First-principles data

compound; symmetry; theory; result
Cl2 N2 S3; P21, no. 4; rVV10; unit-cell volume (Z = 2) 296.4 Å³
Hg5 S2 Te4 Zn1; P3m1, no. 156; PET-MAD-S 1.6 (machine-learned potential); unit-cell volume (12 atoms) 373.1 Å³
LiLa2O3H; Immm; DFT-r2SCAN; "unit-cell volume 173.1 Å³; number of formula units Z 2"
ordered W0.5Mo2.5Pt; P-4m2, no. 115; DFT-PBEsol; unit-cell volume (8 atoms) 122.1 Å³
Au1 Mg1 Zn4; Cmcm, no. 63; DFT-r2SCAN; "unit-cell volume 388.1 Å³; number of atoms in the cell 24; volume per atom 16.17 Å³"
Ca6 Mg23; Fm-3m, no. 225; DFT-r2SCAN; "unit-cell volume (Z = 4) 3081 Å³; volume per atom 26.56 Å³"
Ti4Ga3; P6/mmm; DFT-r2SCAN; "unit-cell volume 109.0 Å³; number of formula units Z 1"
Al1 Se1; R3m, no. 160; r2SCAN+D3(BJ); "unit-cell volume (hexagonal axes) 298.2 Å³; number of atoms in the cell 12; volume per atom 24.85 Å³"
Ge1 O4 Ti1; Cmmm, no. 65; rigid-ion Morse (force field); "unit-cell volume 119.1 Å³; number of formula units Z 2"
InAl3PSb3; R3m; DFT-HSE06; "unit-cell volume (hexagonal axes) 675.7 Å³; number of atoms in the cell 24; volume per atom 28.15 Å³"
Cd1 Nb2 Se7 Zn1; C2, no. 5; DFT-PBE; "unit-cell volume (Z = 2) 625.1 Å³; volume per atom 28.41 Å³"
C1 Li1; Immm, no. 71; PET-OMat-S+D3(BJ) (machine-learned potential); unit-cell volume (Z = 4) 88.61 Å³
CaPbTe2; P4/mmm; DFT-PBE; "unit-cell volume 136.9 Å³; number of atoms in the cell 4"
Al9 Ga6 Mg3 Sc2; R-3m, no. 166; DFT-r2SCAN; "unit-cell volume (hexagonal axes) 1026 Å³; number of formula units Z 3"
Ba3 H4 K1 O8 Ti4; P4/mmm, no. 123; SCAN; unit-cell volume (Z = 1) 251.4 Å³
TiV4O6; P-31m; r2SCAN+U; unit-cell volume (11 atoms) 111.9 Å³